Simulation summary

At the r2SCAN+rVV10 level, MgIn2Se2S2 (space group #166) shows an average in-plane mh* of 1.88 m₀.